- alpha-alumina [R3̄c], C-Zr pair (C_{Al}–Zr_{Al}): PBE0 (remark: C_Al–Zr_Al(0) has rearranged away from the named sites; C_Al–Zr_Al(-2) has rearranged away from the named sites; the host may rearrange around C_Al–Zr_Al(-2)) transition level above valence band (0/-2) 6.16 eV